Simulation summary

[r2SCAN+U, scaled to measurement] Mg₁₃Al₂O₁₆ (space group R3̄m): photoluminescence (PL) emission energy of divalent manganese from r2SCAN with a Hubbard U correction = 1.84 eV
[r2SCAN+U, scaled to measurement] ordered Mg₀.₇₅Cd₀.₂₅S (space group R3̄m): photoluminescence (PL) emission energy of divalent manganese from r2SCAN with a Hubbard U correction = 1.86 eV
[r2SCAN+U, scaled to measurement] ordered Mg₀.₂Zn₀.₈Se (space group Imm2), ion: Mn2+: photoluminescence (PL) emission energy of divalent manganese from r2SCAN with a Hubbard U correction = 1.58 eV
[r2SCAN+U, scaled to measurement] Ca₅(AsO₄)₃(OH) (space group P6₃): photoluminescence (PL) emission energy of divalent manganese from r2SCAN with a Hubbard U correction = 2.03 eV